First-principles data

crystal & symmetry & functional & electron density of states mass [m_e] & effective density of conduction states at 300 K [per cm³] & distance to the next conduction band [eV] & hole mass [m_e] & hole density of states mass [m_e] & effective density of valence states at 300 K [per cm³] \\
\hline
RbNaZn2Sb2 & P-3m1 & r2SCAN+rVV10 & 0.35 & 5.2e+18 & 0.11 & 0.36 & 0.90 & 2.2e+19 \\